Computed values

1. Bi₂Se₃/CdI₂ van der Waals heterostructure: r²SCAN+rVV10 E_bind 11.2 meV/Å^2, vertical distance between the layers 3.60 angstrom, interface dipole (ID) 0.0959 eV
2. WSTe on WSe2: r²SCAN+rVV10 E_bind 18.14 meV/Å^2, vertical distance between the layers 3.745 angstrom, interface dipole (ID) -0.081 eV
3. TeO2 on GaSe: r²SCAN+rVV10 E_bind 13.4 meV/Å^2, vertical distance between the layers 3.20 angstrom, interface dipole (ID) -0.0261 eV
4. PtSeTe/WTeSe van der Waals heterostructure: r²SCAN+rVV10 E_bind 15.9 meV/Å^2, vertical distance between the layers 3.71 angstrom, interface dipole (ID) -0.0533 eV
5. ZrSeS/WSSe van der Waals heterostructure: r²SCAN+rVV10 E_bind 15.64 meV/Å^2, vertical distance between the layers 3.481 angstrom, interface dipole (ID) 0.089 eV
6. CF on HfNCl: r²SCAN+rVV10 E_bind 13.9 meV/Å^2, vertical distance between the layers 2.94 angstrom
7. BiOBr/MgAl₂Se₄ van der Waals heterostructure: r²SCAN+rVV10 E_bind 11.17 meV/Å^2, vertical distance between the layers 3.551 angstrom, interface dipole (ID) -0.009 eV
8. Bi₂Se₃/HfNBr van der Waals heterostructure: r²SCAN+rVV10 E_bind 13.27 meV/Å^2, vertical distance between the layers 3.439 angstrom
9. LaOCl/MoTeS van der Waals heterostructure: r²SCAN+rVV10 E_bind 13.2 meV/Å^2, vertical distance between the layers 3.32 angstrom, interface dipole (ID) -0.102 eV
10. BiOBr/In2Se3-oct van der Waals heterostructure: r²SCAN+rVV10 E_bind 11.45 meV/Å^2, vertical distance between the layers 3.456 angstrom, interface dipole (ID) -0.072 eV
11. MoSi₂N₄/GeBi₂Te₄ van der Waals heterostructure: r²SCAN+rVV10 E_bind 16.3 meV/Å^2, vertical distance between the layers 3.57 angstrom, interface dipole (ID) -0.130 eV
12. HfNCl/MoS₂ van der Waals heterostructure: r²SCAN+rVV10 E_bind 15.08 meV/Å^2, vertical distance between the layers 3.378 angstrom, interface dipole (ID) -0.089 eV
13. PdS₂/WSe₂ van der Waals heterostructure: r²SCAN+rVV10 E_bind 16.47 meV/Å^2, vertical distance between the layers 3.301 angstrom, interface dipole (ID) 0.01 eV
14. W₀.₇₅Mo₀.₂₅Se₂/PtSeS van der Waals heterostructure: r²SCAN+rVV10 E_bind 16.26 meV/Å^2, vertical distance between the layers 3.41 angstrom, interface dipole (ID) -0.152 eV